ZnTa2O6 in No. 5
functional: WC
volume of the unit cell (Z = 2): 220.6 Å³
volume per atom: 12.26 Å³

LaYO2I2 in No. 74
functional: r²SCAN+D3(BJ)
unit-cell volume: 604.3 Å³
number of formula units Z: 4

FeSeS in No. 31
functional: DFT-PBEsol
cell volume (6 atoms): 87.17 Å³

SnCO4 in I-4
functional: MACE-MPA-0+D3(BJ) (machine-learned potential)
unit cell volume: 153.8 Å³
number of atoms in the cell: 12